First-principles data

1. Mn₃Si in Pm3̄n: DFT-PBEsol lowest zone-center optical phonon frequency (negative if imaginary) 171.6 cm^-1